Computed values

Q: What does r2SCAN, against HSE06's band edges give for Sn at the P position (Sn_{P}) in ε-oxovanadium(V) phosphate [Cc, No. 9]?
A: The defect's donor level, below the conduction-band bottom is 2.09 eV, the defect's acceptor level, above the valence-band top is 1.22 eV and the defect's deepest level, from the nearer band edge is 1.22 eV.

Q: What does r2SCAN, against HSE06's band edges give for interstitial H in Al2SiTe [I-42d]?
A: The defect's donor level, below the conduction-band bottom is 0.78 eV, the defect's acceptor level, above the valence-band top is 0.82 eV, the defect's deepest level, from the nearer band edge is 0.78 eV and the formation energy of interstitial H⁺ at the valence-band top is 0.62 eV.

Q: What does r2SCAN, against HSE06's band edges give for As at an interstitial site (As_{i}) in hexagonal BiTa7O19 [P-6c2, No. 188]?
A: The defect's donor level, below the conduction-band bottom is 1.12 eV, the defect's acceptor level, above the valence-band top is 3.29 eV and the defect's deepest level, from the nearer band edge is 1.83 eV.

Task: estimate the r2SCAN, against HSE06's band edges result for Cr at the Ti position (Cr_{Ti}) in monoclinic lanthanum dititanate (La2Ti2O7) [P21, No. 4].
Answer: defect's donor level, below the conduction-band bottom 2.53 eV, depth of Cr's deepest level 2.01 eV and defect's acceptor level, above the valence-band top 2.48 eV

Task: estimate the r2SCAN+rVV10, against HSE06's band edges result for H at an interstitial site (H_{i}) in cubic TaAg3Po4 [P-43m, No. 215].
Answer: defect's donor level, below the conduction-band bottom 1.43 eV, defect's acceptor level, above the valence-band top 0.39 eV, defect's deepest level, from the nearer band edge 0.39 eV and formation energy of interstitial H⁺ at the valence-band top 1.52 eV

Q: What does r2SCAN+rVV10, against HSE06's band edges give for Fe at the Cd position (Fe_{Cd}) in monoclinic Ag2CdSnSeS3 [Cm, No. 8]?
A: The defect's donor level, below the conduction-band bottom is 0.78 eV, the defect's deepest level, from the nearer band edge is 0.35 eV, the peak of the defect's emission is 0.65 eV and the defect's classical barrier to capture is 0.83 eV.

Task: estimate the a hydrogen-like model (on r2SCAN's band mass) result for Li at an interstitial site (Li_{i}) in monoclinic Cu2HgSnSe2S2 [C2, No. 5] (remark: a hydrogen-like estimate).
Answer: defect's donor level, below the conduction-band bottom 0.00 eV and defect's deepest level, from the nearer band edge 0.00 eV

Task: estimate the a hydrogen-like model (on r2SCAN's band mass) result for Mo at the Ta position (Mo_{Ta}) in orthorhombic ZrTaN3 [Pnma, No. 62] (remark: a hydrogen-like estimate).
Answer: defect's donor level, below the conduction-band bottom 0.03 eV and defect's deepest level, from the nearer band edge 0.03 eV

Q: What does r2SCAN, against HSE06's band edges give for Na on Al's site in AgHg2AlS4 [I-42m]?
A: The defect's donor level, below the conduction-band bottom is 1.02 eV, the defect's acceptor level, above the valence-band top is 1.14 eV and the defect's deepest level, from the nearer band edge is 0.54 eV.

Task: estimate the r2SCAN+rVV10, against HSE06's band edges result for Ge on V's site in V2O5 [C2/m].
Answer: defect's donor level, below the conduction-band bottom 1.85 eV, defect's acceptor level, above the valence-band top 1.80 eV and defect's deepest level, from the nearer band edge 1.34 eV

Q: What does r2SCAN, against HSE06's band edges give for In at the Zr position (In_{Zr}) in polar orthorhombic zirconium(IV) oxide?
A: The defect's donor level, below the conduction-band bottom is 4.79 eV, the defect's acceptor level, above the valence-band top is 0.80 eV, the defect's deepest level, from the nearer band edge is 0.80 eV, the peak of the defect's emission is 3.63 eV and the defect's classical barrier to capture is 3.08 eV.

Q: What does r2SCAN, against HSE06's band edges give for Sb at the S position (Sb_{S}) in rock-salt magnesium monosulfide [Fm-3m, No. 225]?
A: The defect's donor level, below the conduction-band bottom is 2.40 eV, the peak of the defect's emission is 1.33 eV and the defect's classical barrier to capture is 0.76 eV.

Task: estimate the r2SCAN+rVV10, against HSE06's band edges result for Sb at the Te position (Sb_{Te}) in tetragonal silicon ditelluride (SiTe2) [I-42d, No. 122].
Answer: defect's donor level, below the conduction-band bottom 1.47 eV, dopant acceptor level above the valence-band top 0.94 eV and defect's deepest level, from the nearer band edge 0.61 eV

Q: What does r2SCAN+rVV10, against HSE06's band edges give for interstitial Zn in Al2BiP [I-42d]?
A: The defect's donor level, below the conduction-band bottom is 0.70 eV and the defect's deepest level, from the nearer band edge is 0.70 eV.

Task: estimate the a hydrogen-like model (on r2SCAN+rVV10's band mass) result for interstitial Ag in HgCd3S4 [P-43m] (remark: a hydrogen-like estimate).
Answer: defect's donor level, below the conduction-band bottom 0.01 eV and defect's deepest level, from the nearer band edge 0.01 eV